Simulation summary

formula & symmetry & measured & functional & remark & result \\
\hline
K3SmTm2S6 & C2/m & - & r2SCAN+rVV10 & 4f levels left out & energy above the hull (EAH) 4 meV/atom; mass per unit volume 4.37 g/cc \\
Cs2AcPu3O12 & C2/m & - & r2SCAN+U & - & energy above the hull (EAH) 9 meV/atom; mass per unit volume 7.36 g/cc \\
ZnTeO4 & P2/c & - & r²SCAN & - & energy above the hull (EAH) 0.0 meV/atom; energy of cohesion 3.77 eV/atom; mass per unit volume 6.38 g/cc; ΔEf with SOC -1.240 eV/atom \\
Cr₂MgSrO₈ & P3̄m1 & - & r²SCAN & - & energy above the hull (EAH) 22 meV/atom; energy of cohesion 5.16 eV/atom; mass per unit volume 3.28 g/cc \\
P₂TeO₇ & P1̄ & P2TeO7 (phase not stated): formation enthalpy -1925.9 kJ/mol (298 K) & r2SCAN+rVV10 & - & energy above the hull (EAH) 10 meV/atom; energy of cohesion 4.90 eV/atom; mass per unit volume 3.85 g/cc; ΔEf with SOC -1.935 eV/atom \\
NH4HPO3F & P-1 & - & r2SCAN+rVV10 & - & energy above the hull (EAH) 0.0 meV/atom; energy of cohesion 4.12 eV/atom; mass per unit volume 2.05 g/cc \\
Tc₃Ba₄O₁₀ & I4/mmm & - & r²SCAN & - & energy above the hull (EAH) 0.0 meV/atom; energy of cohesion 5.74 eV/atom; mass per unit volume 6.94 g/cc \\
TlCoRhSe3 & P21/m & - & r²SCAN & - & energy above the hull (EAH) 25 meV/atom; energy of cohesion 3.72 eV/atom; mass per unit volume 7.37 g/cc; ΔEf with SOC -0.391 eV/atom \\